Formula, Method, Remark, Adhesion energy [meV/Å^2], d_interlayer [Å], Interface dipole potential step [eV]
CdPSe3 on WS2, r2SCAN+rVV10, -, 15.11, 3.501, -0.046
vertical In2Se3-oct/GeH heterostructure of monolayers, r2SCAN+rVV10, "unreliable, as it has next to no gap", 8.62, 2.677, 0.515
vertical PtSTe/PtS2 heterostructure of monolayers, r2SCAN+rVV10, -, 15.33, 3.547, -0.317
vertical HfNI/ZrNBr heterostructure of monolayers, r2SCAN+rVV10, -, 14.53, 3.671, 0.012
vertical Bi2Se3/MoSi2N4 heterostructure of monolayers, r2SCAN+rVV10, -, 15.91, 3.38, 0.122
ZrNBr on Bi2Te3, r2SCAN+rVV10, -, 12.97, 3.606, -0.071
vertical MgPSe3/WSi2N4 heterostructure of monolayers, r2SCAN+rVV10, -, 15.43, 3.422, 0.092
vertical ZrS3/PtTeSe heterostructure of monolayers, r2SCAN+rVV10, -, 16.00, 3.338, -0.108
ZrSe3 on HfS2, r2SCAN+rVV10, -, 14.95, 3.427, -0.096
vertical WSeS/WSSe heterostructure of monolayers, r2SCAN+rVV10, -, 17.81, 3.514, 0.05
MoSi2N4 on GeBi2Te4, r2SCAN+rVV10, -, 16.3, 3.57, -0.130
vertical HfS2/MoSi2N4 heterostructure of monolayers, r2SCAN+rVV10, -, 16.78, 3.298, 0.102
vertical PbFI/SnS2 heterostructure of monolayers, r2SCAN+rVV10, -, 10.7, 3.58, -0.0183